With r²SCAN, we obtain for the (10-10) surface of TiRhP [P-62m] (21.5 Å film) an electronic DOS in a window of about ±0.2 eV centered on the Fermi energy of 0.692 states/eV per atom.